Calculated properties

HSE06+SOC run on tetragonal MgHfPt₂Sb₂ (I4̄2d, tetragonal), mobile holes (h⁺) finished: maximum PF/τ at 300 K with a Seebeck coefficient of at least 100 μV/K in magnitude = 2.3 ×10¹⁰ W/(m K² s), maximum PF/τ at 600 K with a Seebeck coefficient of at least 100 μV/K in magnitude = 13 ×10¹⁰ W/(m K² s), maximum PF/τ at 900 K with a Seebeck coefficient of at least 100 μV/K in magnitude = 27 ×10¹⁰ W/(m K² s)
DFT-r2SCAN run on orthorhombic TbPt₂Si(0 1 0) (Pnma, orthorhombic), terminated by half a layer of Pt over Pt and, on the other side, terminated by half a layer of Pt over TbSi finished: surface energy γ̄ (mean of top and bottom surfaces) = 1.86 J/m^2, average isotropic surface stress (positive = tensile) = -0.1 N/m